r2SCAN+rVV10 predicts that Ca8Bi5At in I-4 has a mean Bader charge (Ca) of 1.38 e, a mean Bader charge (Bi) of -2.01 e and a mean Bader charge (At) of -0.94 e.